First-principles data

yttrium gold antimonide Y5AuSb2 in Pnma
functional: r²SCAN+rVV10
E_above_hull: 2 meV/atom
cohesive energy: 4.88 eV atom⁻¹
N(EF): 0.75 per eV per atom
unenhanced Sommerfeld coefficient γ: 14.16 mJ/(mol K²)
crystallographic density Dx: 6.70 g/cm^3
DFT+SOC formation energy: -1.010 eV atom⁻¹

hafnium titanium antimonide HfTiSb in Pnma
functional: r²SCAN+DMFT at 600 K with a fixed double counting
magnetic-ion PDOS normalized to the total DOS at the poorer DMFT gap edge (0 when the gap is absent or determined by a wide band): 0.00 %
electronic heat capacity coefficient by DMFT: 7.02 mJ/(mol K²)

Ti2Ta2In intermetallic in I4/mmm
functional: r2SCAN
E_above_hull: 0.0 meV/atom
cohesive energy: 5.69 eV atom⁻¹
N(EF): 0.91 per eV per atom
unenhanced Sommerfeld coefficient γ: 10.70 mJ/(mol K²)
crystallographic density Dx: 10.44 g/cm^3
DFT+SOC formation energy: -0.153 eV atom⁻¹

anti-NiAs-type niobium nitride (NbN)
functional: PBEsol
entropy (298.15 K): 30.76 J/(mol K)
observed: NbN (phase not stated): standard entropy 8.25 cal/(mol K) (298 K)

HfNbBN in R3m
functional: PBEsol+DMFT
electronic specific heat coefficient: 3.764 mJ/(mol K²)

rhombohedral chromium(III) sulfide (Cr2S3)
functional: r2SCAN
50 K vibrational entropy: 5.0 J/(mol K)
100 K vibrational entropy: 25.0 J/(mol K)
200 K vibrational entropy: 75.5 J/(mol K)
298 K vibrational entropy: 116.5 J/(mol K)
600 K vibrational entropy: 197.5 J/(mol K)
1000 K vibrational entropy: 259.5 J/(mol K)

Y2CoPt3Ga4 in P-4m2
functional: r2SCAN
E_above_hull: 46 meV/atom
cohesive energy: 5.03 eV atom⁻¹
N(EF): 0.58 per eV per atom
unenhanced Sommerfeld coefficient γ: 13.6 mJ/(mol K²)
crystallographic density Dx: 10.21 g/cm^3
DFT+SOC formation energy: -0.880 eV atom⁻¹

Sc3Zn5 intermetallic in I4/mmm
functional: r2SCAN
E_above_hull: 46 meV/atom
cohesive energy: 2.79 eV atom⁻¹
N(EF): 0.25 per eV per atom
unenhanced Sommerfeld coefficient γ: 4.72 mJ/(mol K²)
crystallographic density Dx: 5.63 g/cm^3

palladium phosphide Pd2P in Fm-3m
functional: PBEsol
lowest optical-branch frequency at the BZ center (negative for an imaginary mode): 164.0 cm⁻¹
average linear CTE at 300 K: 11.65 10⁻⁶/K
average Grüneisen parameter at 300 K: 2.430
Cp (300 K): 73.23 J/(mol K)
entropy (298.15 K): 104.37 J/(mol K)

platinum iridium silicide PtIrSi in F-43m
functional: PBEsol
lowest optical-branch frequency at the BZ center (negative for an imaginary mode): 188.0 cm⁻¹
average linear CTE at 300 K: 6.293 10⁻⁶/K
average Grüneisen parameter at 300 K: 1.939
Cp (300 K): 68.52 J/(mol K)
entropy (298.15 K): 88.41 J/(mol K)

rock-salt nickel oxide (NiO)
functional: r²SCAN, quasi-harmonic to first order, at constant pressure, with the electrons' part, if any
CP (r²SCAN, T = 300 K): 41.6 J/(mol K)
observed: heat capacity 44.28 J/(mol K) (298 K)

calcium nickel silicide CaNiSi2 in Cmcm, (001)-oriented surface, 5.8 Å thick layer
functional: PBEsol+DMFT
electronic specific heat coefficient: 6.856 mJ/(mol K²)

ordered V3Te0.5Se0.5 in P-3
functional: PBEsol+DMFT
electronic specific heat coefficient: 8.552 mJ/(mol K²)

Pd4LiAg2 in Immm
functional: PBEsol+DMFT
electronic specific heat coefficient: 7.056 mJ/(mol K²)

Ga3BN2P2 in P-4m2
functional: r2SCAN
average linear CTE at 300 K: 4.286 10⁻⁶/K
average Grüneisen parameter at 300 K: 0.848
Cp (300 K): 147.92 J/(mol K)
entropy (298.15 K): 137.04 J/(mol K)

Ag9In4 with Pt substituted for 7 of the 36 Ag atoms and Zn for 3 of the 16 In atoms
functional: r2SCAN
remark: it fails the test of stability
relative formation volume: -4.86 %
enthalpy of formation: -0.165 eV/atom
energy relative to the lowest-energy decomposition products: 0.080 eV/atom